film of NiAl (110) [Pm-3m] on Pd16S7 (110) [I-43m] / r²SCAN+rVV10 / work of separation: 3.07 J/m² / shortest distance across: 2.21 Å / contact potential: -0.0150 eV
delafossite CuAlO2 (R-3m), uniaxially strained by +2% along [0001] / GGA-PBEsol / energy relative to the unstrained cell: 6.242 meV/atom / uniaxial stress, positive in tension: 10.23 GPa
cesium europium yttrium fluoride (CsEuYF7) (Cm) / HSE / calculated least direct gap: 5.08 eV
intermetallic Sc4CuAg (F-43m) / r²SCAN / plasma frequency: 1.28 eV / rms Fermi velocity: 1.06 ×10⁵ m/s / resistivity times mean free path: 35.5 ×10⁻¹⁶ Ω m²
C4H11NO4 (Pca2_1) / r²SCAN+rVV10 / electron density of states mass: 8.2 m_e / effective density of conduction states at 300 K: 5.9e+20 per cm³ / distance to the next conduction band: 0.00 eV / hole mass: 7.1 m_e / hole density of states mass: 6.2 m_e / effective density of valence states at 300 K: 3.9e+20 per cm³
BaSi2P2 (P42mc), Ba vacancy, site 2a at 0 0 0, in the growth that favours it most / r²SCAN with HSE06 band edges (remark: further charges may be stable) / formation energy with Fermi level at valence band top (charge -2): 1.81 eV
Pb6GeO8 (P6_3mc) / DD-RSH-CAM with spin-orbit coupling / calculated band gap: 4.07 eV
Zr3MnAl3Ge2 (P-62m) / r²SCAN / shear modulus: 81.2 GPa / Young's modulus: 200 GPa / Poisson ratio: 0.23 / density: 5.96 g/cm³ / hydrostatic bulk modulus: 123 GPa / universal anisotropy index: 0.31
Sb4Se3 (R-3m) / r²SCAN+rVV10 / states at the Fermi level: 0.021 per eV per atom
inverse spinel NiFe2O4 (Imma) / r²SCAN / cohesive energy: 5.19 eV per atom
TlTbTe2 (R-3m) / r²SCAN + spin-orbit coupling (remark: The undoped crystal's own electrons and holes change the coefficient by 10 μV/K or more up to 10¹⁸ per cm³ at 900 K, and the second set's often at heavier doping and lower temperature too. Those values hang on the gap, and on giving electrons and holes the same relaxation time. r2SCAN usually makes a gap too narrow. In the DFT code and without spin-orbit coupling, HSE06 gives these bands a gap of 0.94 eV) / undoped Seebeck coefficient (600 K): 192 μV/K / undoped Seebeck coefficient (900 K): 114 μV/K
β-Y2Si2O7, (100) biaxial strain, ε = +1.5% / vdW-DF3-opt2 / energy relative to the unstrained cell: 3.282 meV/atom / mean in-plane stress, positive in tension: 2.772 GPa
hafnium telluride (Hf3Te4) (P6_3/m) / r²SCAN+rVV10 / mean interband ε2 from 800 to 2500 nm: 25
intermetallic Sr2Pd3AuGa4 (P-4m2), neutral Ga vacancy (site 3 of 3), periodic cell with 30 atoms / r²SCAN / mean outward shift of the defect site's first shell of neighbours: -0.050 Å / largest shift of a host atom: 0.473 Å
gallium vanadium sulfide (GaVS2) (P-6m2) / r²SCAN / field gradient Vzz (Ga): -0.59 ×10²¹ V/m² / field gradient's asymmetry (Ga): 0.00 / quadrupole coupling size (Ga): 2.43 MHz / highest NQR line (Ga): 1.22 MHz / field gradient Vzz (V): -3.42 ×10²¹ V/m² / field gradient's asymmetry (V): 0.00
strontium iron aluminum selenide (SrFeAlSe4) (P4/nbm), at 2 GPa / PBEsol+SOC / density of states within about 0.4 eV of the Fermi level: 0.450 states/eV per atom / largest spin moment on one atom: 3.377 μB / largest orbital moment on one atom, in size: 0.068 μB